Computed values

| Compound | Space group | experimental value | Theory | Calculated band-gap energy [eV] |
|---|---|---|---|---|
| Ba4Ga4SnSe12 | P-421c | band gap = 2.16 eV (tetragonal) | HSE06, corrected for spin-orbit coupling | 2.28 |